Simulation summary

At the r2SCAN+rVV10 level, Fm-3m DyH2(111) on P21/c La2SiO5(10-1) shows a minimum distance across the interface d_min of 2.21 Å and an interface dipole Δ of 0.810 eV. At the r2SCAN+rVV10 level, P63/mmc Ti2GaN(0001) on Fm-3m Li2S(111) shows a minimum distance across the interface d_min of 2.51 Å and an interface dipole Δ of 3.18 eV. At the r2SCAN+rVV10 level, the orthorhombic Ti₃B₄ (001)/orthorhombic P (010) interface shows a minimum distance across the interface d_min of 2.10 Å and an interface dipole Δ of -0.82 eV. According to r2SCAN+rVV10, the tetragonal MoO₂ (100)/orthorhombic perovskite YScO₃ (110) interface has a minimum distance across the interface d_min of 1.94 Å and an interface dipole Δ of 1.80 eV. According to r2SCAN+rVV10, the cubic YB₁₂ (100)/pyroxene-type BiGaO₃ (001) interface has a minimum distance across the interface d_min of 1.42 Å and an interface dipole Δ of -0.22 eV. At the r2SCAN+rVV10 level, the cubic ZnTe (100)/chalcopyrite-type ZnSnSb₂ (100) interface, lattice match 3 shows a closest atomic contact across the interface of 2.56 Å. At the r2SCAN+rVV10 level, the cubic ErSb (100)/SiC (100) [F4̄3m] interface shows a minimum distance across the interface d_min of 2.20 Å and an interface dipole Δ of -2.20 eV. At the r2SCAN+rVV10 level, I41md NbAs(001) on I41/amd Mo2N(001) shows a minimum distance across the interface d_min of 2.24 Å. According to r2SCAN+rVV10, Im-3m Ir3Ge7(100) on Imma Zn2SnO4(001) [spinel (100)] has a minimum distance across the interface d_min of 1.89 Å. According to r2SCAN+rVV10, Fm-3m Pd(100) on Pnma Ca2GeO4(010) has a minimum distance across the interface d_min of 2.16 Å and an interface dipole Δ of 1.94 eV. At the r2SCAN+rVV10 level, Immm Ti3B4(001) on I-42d ZnSnAs2(101) shows a minimum distance across the interface d_min of 2.16 Å and an interface dipole Δ of -0.71 eV. According to r2SCAN+rVV10, the rhombohedral LaAlO₃ (011̄2)/tetragonal Sr₃Ti₂O₇ (001) interface has a minimum distance across the interface d_min of 2.36 Å. At the r2SCAN+rVV10 level, the ζ-Fe2N-type V₂C (010)/hexagonal ZnO (101̄0) interface shows a minimum distance across the interface d_min of 1.88 Å and an interface dipole Δ of -0.77 eV. According to r2SCAN+rVV10, Fd-3m Pd13Te3(100) on F-43m YNiBi(100) has a minimum distance across the interface d_min of 2.51 Å and an interface dipole Δ of 1.09 eV. According to r2SCAN+rVV10, Fm-3m YP(100) on Fm-3m CaS(100), fit 2 has a minimum distance across the interface d_min of 3.03 Å and an interface dipole Δ of 0.408 eV. According to r2SCAN+rVV10, the tetragonal InGaAs₂ (001) [zincblende (100)]/cubic GaAs (100) interface, lattice match 2 has a closest atomic contact across the interface of 2.44 Å.